Simulation summary

[PET-OMat-S (machine-learned potential)] WC-type hafnium monosulfide in P-6m2: unit-cell volume = 34.27 Å³, number of formula units Z = 1, volume per atom = 17.13 Å³
[r²SCANh] O40Pb7PdTi16 in Amm2: volume of the conventional unit cell = 1774 Å³, number of atoms in the cell = 128
[PBE] PbGe9 in Imm2: conventional cell volume = 515.7 Å³, number of atoms in the cell = 20
[MS-PBEl] Au7Pd in Fm-3m: volume of the unit cell (32 atoms) = 534.3 Å³, volume per atom = 16.70 Å³